Q: What does a learned potential, harmonic, on a structure that the potential relaxed and DFT didn't give for HfTa$_2$Ge$_2$ (space group P4/mbm, #127) (element: Ge)?
A: The ratio of the lowest phonon gap's upper edge to its lower (1 if there is no gap) by a learned potential is 1.14, the zero-point energy by a learned potential is 30.9 meV per atom, the vibrational entropy at 298 K by a learned potential is 166.0 J/(mol K), the mean frequency of Ge's vibrations by a learned potential is 217 cm⁻¹ and the root-mean-square displacement of Ge along one axis at 298 K by a learned potential is 0.060 Å.